Computed values

compound	symmetry	functional	result
SiP	C2/m	r²SCAN+rVV10	cell volume (24 atoms) 497.0 Å³
AuCdSb	P213	PBEsol	conventional cell volume 286.4 Å³; number of atoms in the cell 12
Tl₂PbMo₃Se₄	No. 11	r2SCAN	unit cell volume 531.0 Å³; number of atoms in the cell 20
Zr2VMoGa2	P-4m2	HSE06	cell volume V (Z = 1) 103.8 Å³